NaCl-type barium telluride
functional: r²SCAN+rVV10 shifted to the HSE06 gap
direct-transition absorption coefficient α(589 nm): 0.00 per μm
ideal solar conversion efficiency of a 0.5 micron thick PV cell without phonon-assisted absorption: 7.1 %

Pd<sub>4</sub>Zr<sub>3</sub> [R-3, No. 148], neutral palladium vacancy, site 3a at 0 0 0, Pd-rich
functional: r²SCAN
ΔE<sub>f</sub>: 1.49 eV

Pd<sub>2</sub>GdCeP<sub>2</sub> [P-3m1, No. 164]
functional: HSE
theoretical band gap: 0.00 eV

Mn3CAs [Cmcm]
functional: r²SCAN
magnetic moment: 0.00 μ_B/atom

AuPdMn [Cm, No. 8]
functional: r²SCAN
Mn–Pd nearest-neighbor distance: 2.69 angstrom
Mn–Au nearest-neighbor distance: 2.77 angstrom

CoY<sub>2</sub>F<sub>8</sub> [C2/m, No. 12]
functional: r²SCAN+U
spacing between the uppermost valence band and the next one of like spin: 0.20 eV
energy distance to the opposite-spin VBM: 0.86 eV

germanium difluoride [P2<sub>1</sub>2<sub>1</sub>2<sub>1</sub>, No. 19], electrons as charge carriers
functional: r²SCAN with spin–orbit coupling
maximum power factor divided by relaxation time at 300 K: 9.9 ×10¹⁰ W/(m K² s)
maximum power factor divided by relaxation time at 600 K: 33 ×10¹⁰ W/(m K² s)
maximum power factor divided by relaxation time at 900 K: 54 ×10¹⁰ W/(m K² s)

indium monosulfide [F-43m, No. 216], at 1.5 GPa
functional: GGA-PBEsol
theoretical band gap: 0.00 eV
measured: InS (orthorhombic, Pnnm) at ambient pressure: band gap = 2.07 eV (4.2 K)

Ni<sub>4</sub>Y<sub>3</sub>Si<sub>4</sub> [Immm, No. 71]
functional: r²SCAN
4d orbital population per Y atom (occupied states): 2.3
DOS-weighted average of E − E<sub>F</sub> over occupied Y 4d states: -2.75 eV
3d orbital population per Ni atom (occupied states): 8.8
DOS-weighted average of E − E<sub>F</sub> over occupied Ni 3d states: -2.00 eV
3p orbital population per Si atom (occupied states): 3.1
DOS-weighted average of E − E<sub>F</sub> over occupied Si 3p states: -2.99 eV

K2NiF4-type calcium orthogermanate, +0.75% biaxial strain in the (100) plane
functional: WC
electron effective mass m*: 0.42 m0

Ir<sub>2</sub>CoY<sub>2</sub> [Immm, No. 71]
functional: r²SCAN
C<sub>44</sub>: 26.3 GPa
C<sub>55</sub>: 27.2 GPa
C<sub>66</sub>: 58.6 GPa

rhombohedral LAO [R-3c, No. 167], hafnium incorporated on the aluminum sublattice adjacent to silicon incorporated on the aluminum sublattice
functional: HSE
binding energy of the complex (Fermi level at the valence band maximum, positive means attraction): -0.03 eV
binding energy of the complex (Fermi level in the middle of the gap, positive means attraction): -0.03 eV
binding energy of the complex (Fermi level at the conduction band minimum, positive means attraction): -0.03 eV
binding energy of the complex (neutral pair from neutral constituents, positive means attraction): -0.03 eV